Simulation summary

crystal, space group, case, method, remark, result
tetragonal Ru-Mn-Al compound Ru2MnAl, P4/mmm, -, r2SCAN meta-GGA, -, "L* value 77; CIE 1976 a* coordinate 2; CIELAB b* (+ yellow, − blue) 2; CIELAB chroma C* 3"
BeHg3S4, P-43m, "+2.4% biaxial strain in the (001) plane, other dimensions held", HSE06 hybrid DFT, doubtful, orientationally averaged effective hole mass (harmonic average) 0.901 m_e
orthorhombic Sr2YAlTe5 (strontium yttrium aluminum telluride), Cmc21, Zr_{Y} center, r2SCAN+rVV10 with HSE06 band edges, further charges may be stable, "ZPL for capture of a valence-band hole (initial charge state 0) 1.17 eV; relaxation energy for hole capture in charge state 0 0.22 eV; ⟨ħω⟩ (h⁺ capture, initial q = 0) 18 meV; Huang–Rhys factor (lower bound) for hole capture in the 0 charge state 12.5; classical barrier ΔEb for non-radiative hole capture in the 0 charge state 1.00 eV; PL peak position for radiative hole capture by the 0 charge state 0.94 eV"
CaAg2Ge2, I4/mmm, -, rSCAN, -, average DOS within approximately ±0.4 eV of the Fermi level 0.305 states/eV per atom
hexagonal Sc2Mn12GaGe11 (scandium manganese gallium germanide), P-6m2, -, r2SCAN meta-GGA, -, highest magnetic moment on any atom 2.53 μB; magnetization 0.02 T; spin polarization ratio at the Fermi energy (absolute value) 18 %; energy of the lowest non-ferromagnetic order relative to the ferromagnetic state -13 meV per magnetic atom
tetragonal Zr2N (zirconium nitride), I41/amd, -, r2SCAN meta-GGA, -, D_calc 6.62 g/cm³; ΔE vs. competing phases 5 meV atom⁻¹; E_coh 6.76 eV/atom; electronic DOS g(EF) 0.41 per eV per atom
monoclinic Na3Gd(BO3)2, P21/c, -, r2SCAN meta-GGA, -, Nv at 300 K 1.5e+20 cm^-3; energy offset ΔE to the next same-spin valence band 0.00 eV; energy distance to the opposite-spin VBM 0.16 eV
trigonal KPuTiO6 (potassium plutonium titanium oxide), P-31c, -, r2SCAN shifted to the HSE06 gap, -, refractive index in the long-wavelength limit 2.13; ε∞ 4.52; index of refraction at 589 nm 2.24; static electronic birefringence 0.320; birefringence at 589 nm 0.394; reciprocal dispersive power 11
3C-SiC, F-43m, K_{Si} center, HSE06 hybrid DFT, -, (+/0) donor level above the valence band 1.40 eV; (+/0) donor level below the conduction band 0.82 eV; (0/-) acceptor level above the valence band 1.92 eV; (0/-) acceptor level below the conduction band 0.31 eV
orthorhombic Zr6FeSe2 (zirconium iron selenide), Pnnm, -, r2SCAN meta-GGA, -, mean atomic volume 20.3 Å^3/atom
orthorhombic BaAuF (barium gold fluoride), Cmcm, -, HSE06 hybrid DFT, -, bandgap calculated with spin–orbit coupling (SOC) 0.15 eV
tetragonal LiMgOF(0 0 1), P4/mmm, -, r2SCAN meta-GGA, -, surface energy 0.62 J/m2
monoclinic Na2CuFeO4 (sodium copper iron oxide), P2/m, "gap: own, wavelength: 365, period: 100, width: 30, height: 150", "Meep, on r2SCAN+U", -, polarization extinction ratio (PER) of the wire grid at 365 nm 7.4 dB; optical transmission through the wire-grid polarizer (WGP) at 365 nm 66 %
Au-Cu compound AuCu5, -, "(10-10) slab, thickness ≈ 12 Å, indexed as {11-20} in the underlying hexagonal cell, Ag substituted for the outermost Cu", DFT (PBEsol), -, average DOS within approximately ±0.2 eV of the Fermi level 0.267 states/eV per atom
tetragonal Th-Pt-Zn compound ThPt2Zn4, I4/mmm, -, r2SCAN meta-GGA, -, formation enthalpy -0.51 eV/atom
triclinic HgAtF, P-1, -, r2SCAN+rVV10, -, nearest-neighbour bond length d(Hg–F) 2.24 Å; nearest-neighbour bond length d(Hg–At) 2.74 Å